Simulation summary

- CuMo₃ in Pm3̄m, #221: WC calculated energy band gap 0.00 eV
- FeLiMnO₄ in Cc, #9: a test of r2SCAN+U's magnetic order (no splitting calculated) average altermagnetic spin splitting (HSE06) 0.000 eV